DFT results

r2SCAN run on La2RhAg (R-3m) finished: energy above the hull (EAH) = 63 meV/atom, atomisation energy per atom = 4.54 eV/atom, total DOS at the Fermi energy = 0.38 per eV per atom, bare electronic specific heat coefficient γ = 3.60 mJ/(mol K²), density ρ = 7.10 g/cm³
r2SCAN run on Zr4Ru7Ge6 (Im-3m, no. 229) finished: energy above the hull (EAH) = 0.0 meV/atom, atomisation energy per atom = 5.98 eV/atom, total DOS at the Fermi energy = 0.24 per eV per atom, bare electronic specific heat coefficient γ = 9.7 mJ/(mol K²), density ρ = 9.30 g/cm³
r2SCAN run on MgZnGe (Pnma, no. 62) finished: energy above the hull (EAH) = 35 meV/atom, atomisation energy per atom = 2.50 eV/atom, total DOS at the Fermi energy = 0.19 per eV per atom, bare electronic specific heat coefficient γ = 1.35 mJ/(mol K²), density ρ = 5.10 g/cm³
r2SCAN run on Ca2Pd7In12 (P-6, no. 174) finished: energy above the hull (EAH) = 63 meV/atom, atomisation energy per atom = 3.48 eV/atom, total DOS at the Fermi energy = 0.34 per eV per atom, bare electronic specific heat coefficient γ = 17.0 mJ/(mol K²), density ρ = 8.22 g/cm³
r2SCAN+U+rVV10 run on Ca2YbCu2O4Br2 (I4/mmm) finished: energy above the hull (EAH) = 79 meV/atom, total DOS at the Fermi energy = 0.53 per eV per atom, bare electronic specific heat coefficient γ = 13.8 mJ/(mol K²), density ρ = 5.81 g/cm³, DFT+SOC formation energy = -2.223 eV/atom
r2SCAN run on NbV2Pd9 (P4/mmm) finished: energy above the hull (EAH) = 15 meV/atom, atomisation energy per atom = 4.71 eV/atom, total DOS at the Fermi energy = 0.50 per eV per atom, bare electronic specific heat coefficient γ = 14.0 mJ/(mol K²), density ρ = 10.69 g/cm³
r2SCAN+U run on YAg3Ni4O12 (Im-3, no. 204) finished: energy above the hull (EAH) = 0.0 meV/atom, total DOS at the Fermi energy = 0.15 per eV per atom, bare electronic specific heat coefficient γ = 7.0 mJ/(mol K²), density ρ = 6.96 g/cm³
r2SCAN run on SrCaIr2N2 (P-4m2) finished: energy above the hull (EAH) = 0.0 meV/atom, atomisation energy per atom = 5.36 eV/atom, total DOS at the Fermi energy = 0.26 per eV per atom, bare electronic specific heat coefficient γ = 3.66 mJ/(mol K²), density ρ = 8.52 g/cm³, DFT+SOC formation energy = -0.735 eV/atom